Q: What does BEEF-vdW give for NbW3CN3 [P-6m2]?
A: The cell volume V (Z = 1) is 84.46 Å³.

Task: estimate the CHGNet 0.3.0 (machine-learned potential) result for Ca3CoTiO6 [R-3c].
Answer: unit cell volume (hexagonal axes) 812.4 Å³ and number of formula units Z 6

Q: What does BEEF-vdW give for TaTi2Se6 [C2/m]?
A: The unit-cell volume (18 atoms) is 441.2 Å³.

Task: estimate the HSE06 result for SrBi2HfO6 [R3].
Answer: volume of the conventional unit cell (hexagonal axes) 475.1 Å³ and number of atoms in the cell 30

Q: What does r²SCAN give for Fe2Al [I4/mmm]?
A: The unit cell volume is 74.40 Å³ and the number of atoms in the cell is 6.

Q: What does PET-OMAD-S+D3(BJ) (machine-learned potential) give for WMoSe4 [P-6m2]?
A: The cell volume is 112.5 Å³ and the number of atoms in the cell is 6.

Task: estimate the r²SCAN result for ZnGa2GeO6 [R3].
Answer: unit cell volume (hexagonal axes, 30 atoms) 289.8 Å³

Task: estimate the B3LYP result for Zn2MoO4(TeO3) [P21].
Answer: conventional cell volume (22 atoms) 334.4 Å³

Q: What does PET-MAD-S 1.6 (machine-learned potential) give for KNaN2Cl [C2/m]?
A: The unit-cell volume (Z = 4) is 398.3 Å³.

Q: What does LAK give for C3Si5 [P3m1]?
A: The conventional cell volume is 91.50 Å³, the number of formula units Z is 1 and the volume per atom is 11.44 Å³.

Q: What does HSE06 give for Hf2GaSb3 [P-4m2]?
A: The unit cell volume is 132.0 Å³ and the number of formula units Z is 1.

Q: What does PET-OMat-S (machine-learned potential) give for willemite-II trisilicon tetranitride [I-43d]?
A: The volume of the conventional unit cell (28 atoms) is 273.4 Å³.

Q: What does r²SCAN give for Ti6Fe7Al16 [Fm-3m]?
A: The volume of the conventional unit cell is 1667 Å³, the number of atoms in the cell is 116 and the volume per atom is 14.37 Å³.

Task: estimate the PBEsol result for VGeO4 [I41md].
Answer: cell volume V 230.4 Å³ and number of formula units Z 4

Q: What does revTPSS give for Ti5Al [P-62m]?
A: The unit cell volume is 98.78 Å³, the number of formula units Z is 1 and the volume per atom is 16.46 Å³.

Task: estimate the PBEsol result for Nb3Mo5 [Fmmm].
Answer: cell volume V 512.4 Å³ and number of formula units Z 4